DFT (LDA) run on YZn4Ag (F-43m) finished: conventional cell volume = 370.0 Å³, number of formula units Z = 4
DFT-PBEsol run on LiKSe (#187) finished: conventional cell volume (3 atoms) = 75.63 Å³, volume per atom = 25.21 Å³
DFT-r2SCAN run on BaSnMoO6 (Pc) finished: conventional cell volume (Z = 8) = 1100 Å³
DFT-r2SCAN run on Sc2CeNa3S6 (#12) finished: conventional cell volume (24 atoms) = 521.5 Å³
PET-MAD-S 1.6 (machine-learned potential) run on Fr4RbBr5 (Immm) (remark: doubtful: it relaxed to a cell whose proportions differ from the given one's by over 8%) finished: conventional cell volume (20 atoms) = 984.6 Å³
MS2 run on SnNiCuSc (#216) finished: conventional cell volume = 244.3 Å³, number of formula units Z = 4, volume per atom = 15.27 Å³
SevenNet-l3i5 (machine-learned potential) run on Sn4AuNi (#14) finished: conventional cell volume = 277.8 Å³, number of atoms in the cell = 12
PET-OMat-S (machine-learned potential) run on In2SnBi2 (C2/m) finished: conventional cell volume (Z = 4) = 608.1 Å³, volume per atom = 30.40 Å³
DFT-PBEsol run on Nb2AsP3 (#8) finished: conventional cell volume = 194.0 Å³, number of atoms in the cell = 12
DFT-r2SCAN run on quaternary Heusler MnFeCoGa (F-43m) finished: conventional cell volume (Z = 4) = 194.1 Å³
PBE+D3 run on POI3 (#62) finished: conventional cell volume = 674.8 Å³, number of atoms in the cell = 20
r²SCAN+rVV10 run on Sn7TeBr12 (R-3) finished: conventional cell volume (hexagonal axes) = 2191 Å³, number of formula units Z = 3